First-principles data

[r2SCAN meta-GGA] HfRuRhGe (I-4m2, no. 119): energy above the hull (EAH) = 91 meV per atom, cohesive energy = 6.21 eV/atom, D(EF) = 0.25 per eV per atom, Sommerfeld parameter γ from the bare DOS at EF = 2.36 mJ/(mol K²), density = 12.41 g/cm³, heat of formation with spin-orbit effects included = -0.712 eV/atom
[r2SCAN meta-GGA] Ti4Nb5In2 (C2/m): energy above the hull (EAH) = 71 meV per atom, cohesive energy = 5.14 eV/atom, D(EF) = 0.87 per eV per atom, Sommerfeld parameter γ from the bare DOS at EF = 22.7 mJ/(mol K²), density = 7.35 g/cm³
[r2SCAN meta-GGA] Ti5VIr2 (P-4m2): energy above the hull (EAH) = 38 meV per atom, cohesive energy = 5.90 eV/atom, D(EF) = 0.81 per eV per atom, Sommerfeld parameter γ from the bare DOS at EF = 15.28 mJ/(mol K²), density = 9.17 g/cm³, heat of formation with spin-orbit effects included = -0.611 eV/atom
[DFT (PBEsol)] GaAl2N3 (C222, no. 21): lowest zone-center optical phonon frequency (negative if imaginary) = 192.3 cm^-1, mean linear thermal expansivity at 300 K = 3.307 ×10⁻⁶ K⁻¹, macroscopic Grüneisen parameter at 300 K = 0.791, isobaric heat capacity at 300 K = 96.78 J/(mol K), S at 298.15 K = 73.56 J/(mol K)
[r2SCAN meta-GGA] A15 V3Si (Pm-3n): energy above the hull (EAH) = 0.0 meV per atom, cohesive energy = 5.18 eV/atom, D(EF) = 1.21 per eV per atom, Sommerfeld parameter γ from the bare DOS at EF = 11.40 mJ/(mol K²), density = 5.87 g/cm³; vs measured: Sommerfeld coefficient = 55.2 mJ/(mol K²) (A15, normal state extrapolated to 0 K, specific heat), density = 5.7 g/cm³ (298 K)
[PBEsol+DMFT] MgTaCo4Ga2 (P4/mmm, no. 123), +2.25% [110] uniaxial strain, lateral dimensions fixed: electronic specific heat coefficient = 30.392 mJ/(mol K²)
[r2SCAN meta-GGA] WMnRuAl (F-43m, no. 216): energy above the hull (EAH) = 134 meV per atom, cohesive energy = 5.54 eV/atom, D(EF) = 0.14 per eV per atom, Sommerfeld parameter γ from the bare DOS at EF = 1.32 mJ/(mol K²), density = 11.41 g/cm³, heat of formation with spin-orbit effects included = -0.262 eV/atom
[r2SCAN meta-GGA] Zr2GaC (R-3m, no. 166): energy above the hull (EAH) = 49 meV per atom, cohesive energy = 6.28 eV/atom, D(EF) = 0.31 per eV per atom, Sommerfeld parameter γ from the bare DOS at EF = 2.88 mJ/(mol K²), density = 6.51 g/cm³
[r2SCAN meta-GGA] Pd2RhO6 (P42/mnm, no. 136): energy above the hull (EAH) = 31 meV per atom, cohesive energy = 4.00 eV/atom, D(EF) = 0.38 per eV per atom, Sommerfeld parameter γ from the bare DOS at EF = 8.10 mJ/(mol K²), density = 7.14 g/cm³
[r2SCAN, harmonic, at constant volume] Mn2Ir (Cmmm, no. 65): Cv (r2SCAN, harmonic, T = 298 K) = 69.9 J/(mol K)
[PBEsol+DMFT] Ti2Co3Al (Cmmm), (100) surface, 6.2 Å film: electronic specific heat coefficient = 19.110 mJ/(mol K²)
[r2SCAN+U] Sr6Ti3MoO14 (Pmm2, no. 25): energy above the hull (EAH) = 7 meV per atom, D(EF) = 0.03 per eV per atom, Sommerfeld parameter γ from the bare DOS at EF = 1.7 mJ/(mol K²), density = 5.21 g/cm³